Q: What does r²SCAN with HSE06 band edges give for a vacancy on the N sublattice in Hf2ON2 (P1) (site at 0.74 0.49 0.95, multiplicity 1, Wyckoff letter a)?
A: The (+3/+2) level relative to the valence band maximum is 1.48 eV, the (+3/+2) level's depth below the conduction band minimum is 1.67 eV, the (+2/+1) level relative to the valence band maximum is 1.94 eV, the (+2/+1) level's depth below the conduction band minimum is 1.22 eV and the (+1/0) level relative to the valence band maximum is 2.96 eV.

Task: estimate the HSE06 result for a Se interstitial in ordered Mg0.25Zn0.75Se (I-42m).
Answer: (+2/+1) level relative to the valence band maximum 0.31 eV, (+2/+1) level's depth below the conduction band minimum 2.37 eV, (+1/0) level relative to the valence band maximum 0.34 eV and (+1/0) level's depth below the conduction band minimum 2.34 eV

Q: What does DD-RSH-CAM give for P at the Si position in SnSiSe3 (P2_1/c)?
A: The (+1/−1) level relative to the valence band maximum is 1.17 eV and the (+1/−1) level's depth below the conduction band minimum is 1.21 eV.

Task: estimate the DD-RSH-CAM result for Ag at the In position in indium gallium zinc oxide (R3m).
Answer: (+1/0) level relative to the valence band maximum 1.57 eV, (+1/0) level's depth below the conduction band minimum 2.89 eV, (0/−1) level relative to the valence band maximum 2.58 eV, (0/−1) level's depth below the conduction band minimum 1.89 eV, (−1/−2) level relative to the valence band maximum 3.53 eV and (−1/−2) level's depth below the conduction band minimum 0.94 eV

Task: estimate the r2SCAN result for a defect pair of a vacancy on the Si sublattice and Zr at the Si position in alpha-quartz silica (P3_221) (remark: Zr_Si–v_Si(-2) can rearrange into a lower defect; Zr_Si–v_Si(-2) may not be converged; Zr_Si–v_Si can rearrange into a lower defect).
Answer: (−1/−2) level relative to the valence band maximum 5.00 eV

Q: What does HSE06 give for interstitial N in LiBa2ReN4 (P21/m)?
A: The (+1/0) level relative to the valence band maximum is 1.32 eV, the (+1/0) level's depth below the conduction band minimum is 1.50 eV, the (0/−1) level relative to the valence band maximum is 2.12 eV and the (0/−1) level's depth below the conduction band minimum is 0.70 eV.

Task: estimate the HSE06 result for C at the N position in Hf3O3N2 (Cm) (site at 0.56 0 0.36, multiplicity 2, Wyckoff letter a) (remark: further charges may be stable).
Answer: (+3/−1) level relative to the valence band maximum 1.51 eV and (+3/−1) level's depth below the conduction band minimum 3.04 eV

Q: What does r²SCAN+rVV10 with HSE06 band edges give for a H interstitial in K2AgSbS4 (Pnn2) (remark: further charges may be stable)?
A: The (+1/−1) level relative to the valence band maximum is 0.90 eV and the (+1/−1) level's depth below the conduction band minimum is 1.30 eV.

Task: estimate the HSE06 result for a vacancy on the S sublattice in Li3TlTiS4 (P-43m) (remark: further charges may be stable).
Answer: (+2/+1) level relative to the valence band maximum 0.58 eV, (+2/+1) level's depth below the conduction band minimum 3.02 eV, (+1/0) level relative to the valence band maximum 2.82 eV and (+1/0) level's depth below the conduction band minimum 0.79 eV

Task: estimate the HSE06 result for Li on Sr's site in SrAl2O4 (P21) (site 2a at 0.2 0 0.03) (remark: further charges may be stable).
Answer: (0/−1) level relative to the valence band maximum 0.77 eV and (0/−1) level's depth below the conduction band minimum 5.18 eV

Q: What does DD-RSH-CAM give for N on O's site in NaPO3NH3 (P63)?
A: The (+1/0) level relative to the valence band maximum is 3.78 eV, the (+1/0) level's depth below the conduction band minimum is 6.21 eV, the (0/−1) level relative to the valence band maximum is 4.23 eV and the (0/−1) level's depth below the conduction band minimum is 5.75 eV.

Task: estimate the HSE06 result for La on Ca's site next to interstitial H in CaF2 (Fm-3m) (remark: La_Ca–H_i(+2) is lower with its parts further apart).
Answer: (+2/0) level relative to the valence band maximum 4.91 eV and (+2/0) level's depth below the conduction band minimum 4.54 eV